{"formula": "Co1 Ge4 Ni1 Pt6 Si4", "sg": "Cm, #8", "xc": "DFT-PBE", "conventional cell volume [Å³]": 487.9, "number of formula units Z": 2, "volume per atom [Å³]": 15.25}
{"formula": "Al5 Co6 Mn1", "sg": "Cmmm, #65", "xc": "DFT-r2SCAN", "unit cell volume (Z = 2) [Å³]": 274.3}
{"formula": "NaCl-type magnesium selenide", "xc": "revTPSS", "volume of the unit cell [Å³]": 164.5, "number of formula units Z": 4}
{"formula": "C1 Si7", "sg": "Amm2, #38", "xc": "HSEsol", "unit cell volume (16 atoms) [Å³]": 274.0}
{"formula": "C18H16N2S4", "sg": "P-1", "xc": "rVV10", "cell volume (Z = 1) [Å³]": 443.5, "volume per atom [Å³]": 11.09}
{"formula": "Au1 Ir1 Sr5", "sg": "C2/c, #15", "xc": "DFT-r2SCAN", "cell volume V [Å³]": 1211, "number of formula units Z": 4}
{"formula": "C3 Ge2 Si3 Sn4", "sg": "P1, #1", "xc": "DFT-PBEsol", "remark": "doubtful: it relaxed to a cell whose proportions differ from the given one's by over 8%", "unit cell volume (Z = 1) [Å³]": 233.8}
{"formula": "C56 La9", "sg": "C2/m, #12", "xc": "DFT-PBEsol", "volume of the unit cell [Å³]": 1576, "number of formula units Z": 2}